Calculated properties

| compound | symmetry | system | method | remark | heat of solution with respect to the pure elemental solute [eV] |
|---|---|---|---|---|---|
| TiV3N4 | Pm-3m | dilute Co solute | r²SCAN | it replaces V; with a chemical potential of -1.68 eV for the replaced atom | 1.00 |
| Ti<sub>6</sub>Ni<sub>16</sub>Si<sub>7</sub> G-phase | - | Ga at infinite dilution | r²SCAN | it replaces Si; with a chemical potential of -1.51 eV for the replaced atom | -0.34 |